At the VASP (PBE) level, the Au/Pd(100) system at a strain of −2%, a growth temperature of 320 K and a deposition flux of 0.3 monolayers/s shows an activation energy for terrace diffusion of 0.552 eV, a step-down diffusion barrier of 0.488 eV, a base-10 logarithm of the areal density of islands in cm⁻² of 12.74, an uncovered fraction of the seed surface after depositing 1 ML of 7.07 % and a fraction exchanged into the seed of 0.0 %.
At the VASP (PBE) level, Pd on Rh(100), at 440 K and 0.5 ML/s shows an activation energy for terrace diffusion of 0.694 eV, a base-10 logarithm of the areal density of islands in cm⁻² of 12.53, an uncovered fraction of the seed surface after depositing 1 ML of 16.3 % and a fraction exchanged into the seed of 0.0 %.